DFT (PBEsol) gives Hg2Cd5Te7 (space group R3m) (remark: doubtful: the gap is so narrow that the bands may be crossed or inverted) a calculated smallest direct gap of 0.046 eV.